First-principles data

r²SCAN+U predicts that SrCdCoF6 [P-31c] has a Co local moment of 2.65 μ_B.